First-principles data

SrLaMg₂ [P4/mmm] was studied in DFT (r2SCAN), where its real part of the dielectric constant at a wavelength of 633 nm equals -2.9 and its ε″(633 nm) equals 14.
ordered Cs₀.₅Rb₀.₅Au [R3̄m] was studied in hybrid DFT (HSE06), where its computed smallest valence-to-conduction band separation at the same k-point equals 2.56 eV and its computed E_gap with SO coupling equals 2.50 eV.
Within r2SCAN+rVV10, Rb₂HgCdBr₆ [C2/m] is found to have an electric field gradient Vzz at Rb of -2.15 ×10²¹ V/m², an asymmetry parameter η of the Rb EFG tensor of 0.54, a Rb quadrupolar coupling magnitude of 6.94 MHz, a highest Rb NQR frequency of 3.63 MHz, an electric field gradient Vzz at Cd of 6.21 ×10²¹ V/m² and an asymmetry parameter η of the Cd EFG tensor of 0.49.
the NpCl₃ (0001) surface [P6₃/m] (10.5 Å thick film) was studied in HSEsol, where its maximum site-projected spin moment equals 3.953 μB.